* CoScB4 [Pbam, #55]: r²SCAN N(EF) 0.31 per eV per atom
* RhInO3 [Pnma, #62]: r²SCAN+SOC (remark: The undoped crystal's own electrons and holes change the coefficient by 10 μV/K or more up to 10¹⁹ per cm³ at 900 K, and the second set's often at heavier doping and lower temperature too. Those values, of which some even have their sign reversed, hang on the gap, and on giving electrons and holes the same relaxation time. r2SCAN usually makes a gap too narrow. HSE06 gives these bands a gap of 2.17 eV) σ/τ (undoped, 600 K) 0.0011 ×10¹⁸ per Ω m s, σ/τ (undoped, 900 K) 0.048 ×10¹⁸ per Ω m s
* Ni3PdFeCo3 [P4mm, #99]: PBEsol E_f 0.0 eV/atom
* chalcopyrite MgGeSb2: G0W0 with spin-orbit coupling calculated band gap Eg 0.9 eV
* orthorhombic Si2N2O(110) grown on tetragonal SnO2(100): r²SCAN+rVV10 ideal work of separation 2.05 J/m², smallest cross-interface atomic separation 1.66 angstrom, interface dipole Δ -0.45 eV
* NbGaSr2O6 [Fm-3m, #225]: r²SCAN electron band mass 1.70 m_e
* ScBiSe2 [R-3m, #166]: HSE06 calculated band gap Eg 0.0 eV
* Ga4Cu3Sc2 [Cmce, #64]: r²SCAN nearest-neighbour bond length d(Cu–Ga) 2.43 angstrom, nearest-neighbour bond length d(Sc–Cu) 2.86 angstrom
* UCdLi2Cl8 [P2/m, #10]: r²SCAN+U magnetic moment at the U site 1.88 μ_B
* Sc8GeP3Se4 [R-3m]: r²SCAN volume-normalised absorption cross-section of a small spherical particle in water over 400–700 nm 14 μm²/μm³, volume-normalised absorption cross-section of a small spherical particle in water over 700–1350 nm 11 μm²/μm³
* ordered Mg0.6Zn0.4S0.6Se0.4 [R3m, #160], at a pressure of 1 GPa: HSE06 calculated minimum direct energy gap 3.202 eV
* wurtzite AlN [P63mc, #186], nearest-neighbor Zn_Al–Y_Al pair: HSE06 (+1/0) level relative to the valence band maximum 0.18 eV, (+1/0) level's depth below the conduction band minimum 5.42 eV, (0/−1) level relative to the valence band maximum 1.07 eV, (0/−1) level's depth below the conduction band minimum 4.52 eV
* hexagonal Ti2AlC(0001) grown on trigonal SiO2(10-10): r²SCAN+rVV10 smallest cross-interface atomic separation 1.99 angstrom
* ZrPdNiSn [F-43m], Ta substituting for Zr, 1 in 8: SOGGA (remark: doubtful: it includes the strain energy of another functional's geometry) energy of substitution 1.4 eV
* CuAg2Zn6 [Cmmm]: r²SCAN intensity reflection coefficient at 450 nm 68 %, intensity reflection coefficient at 550 nm 67 %, intensity reflection coefficient at 633 nm 75 %, intensity reflection coefficient at 650 nm 76 %
* K2Ta15O32 [R-3]: r²SCAN volume 13 Å³/atom
* Rb2Mg2AsBi [P4mm, #99]: r²SCAN softest optical mode frequency at q = 0 (negative if unstable) 60.51 cm-1
* β-TeO3: r²SCAN maximum polar-mode LO frequency ωLO 873 cm-1
* ZnS [P63mc, #186]: GW (G0W0@r²SCAN) calculated Eg^dir 3.66 eV, Z factor at the valence band edge 0.78, quasiparticle renormalization factor Z at the CBM 0.82, calculated energy gap including spin-orbit interaction 3.64 eV, calculated SOC-corrected minimum direct gap 3.64 eV [experimental value: ZnS (phase not stated): band gap = 3.6 eV (300 K); ZnS (zincblende, F-43m): band gap = 3.54 eV (300 K, direct)]
* Bi2LuO4I [P4/mmm, #123], hole carriers: r²SCAN+SOC Seebeck coefficient S at room temperature and doping concentration 1e+18 cm⁻³ 611 μV/K, Seebeck coefficient S at room temperature and doping concentration 1e+19 cm⁻³ 413 μV/K, Seebeck coefficient S at room temperature and doping concentration 1e+20 cm⁻³ 216 μV/K, Seebeck coefficient S at room temperature and doping concentration 1e+21 cm⁻³ 52 μV/K
* Pt3ZnO6 [Cmmm, #65]: HSE06, of the electrons alone, at long wavelengths refractive index anisotropy (Δn) 0.418, refractive index n 2.804
* CdCl2/GaGeTe vdW heterojunction: r²SCAN+rVV10 binding energy per unit area 10.3 meV/Å^2, vdW gap width 3.65 angstrom, interface dipole Δ -0.0119 eV
* Ti6PtSb [Pm-3]: r²SCAN volume 17 Å³/atom
* GaAg2BSe4 [I-4, #82], point defect Si_Ga, at the allowed chemical potentials that minimize its formation energy: r²SCAN with HSE06 band edges formation energy at the VBM for charge state +1 0.30 eV, formation energy at the VBM for charge state 0 2.18 eV, formation energy at the VBM for charge state -1 3.52 eV
* Zr2N2Se [P63/mmc]: r²SCAN C11 264 GPa, C12 135 GPa, C13 95.1 GPa, C33 263 GPa, C44 81.9 GPa
* Sn4Au3PdSr2 [P-4m2, #115]: r²SCAN N_4d(EF) of Sr in states/(eV·Sr atom) 0.42, N_4d(EF) of Pd in states/(eV·Pd atom) 0.32, N_5d(EF) of Au in states/(eV·Au atom) 0.11, N_5s(EF) of Sn in states/(eV·Sn atom) 0.081, N_5p(EF) of Sn in states/(eV·Sn atom) 0.52
* NASICON CuTi2P3O12: r²SCAN pressure coefficient of the band gap dE_g/dP -10.5 meV/GPa, calculated V(dE_g/dV) 1.33 eV, calculated direct band gap deformation potential ∂Eg,dir/∂ln V 1.48 eV, bulk modulus 128 GPa
* CuVAs [P4/nmm, #129]: r²SCAN volume 14 Å³/atom
* Ca3CrN4 [Pmn21]: r²SCAN electron effective mass me* along the b direction 2.3 m_e, conduction-band effective mass along c 2.4 m_e, effective electron mass in the a direction 12 m_e
* CuYBaSeS2 [Cmcm, #63]: r²SCAN+SOC undoped electrical conductivity over relaxation time along the a axis at 900 K 0.0029 ×10¹⁸ per Ω m s, intrinsic b-axis conductivity per unit relaxation time (σb/τ) at T = 900 K 0.00080 ×10¹⁸ per Ω m s, undoped electrical conductivity over relaxation time along the c axis at 900 K 0.0013 ×10¹⁸ per Ω m s
* Ac3TlO3 [C2/m, #12]: r²SCAN+rVV10 product of resistivity and electron mean free path along the least favourable axis 663 ×10⁻¹⁶ Ω m²
* ordered Zr1.5Ti0.5Sn [Ibam, #72], Mössbauer signal from 119Sn nuclei: r²SCAN Sn isomer shift δ (vs. CaSnO3 or SnO2) 1.66 mm/s, ΔEQ(Sn) 0.31 mm/s, Sn-site Vzz -3.69 ×10²¹ V/m²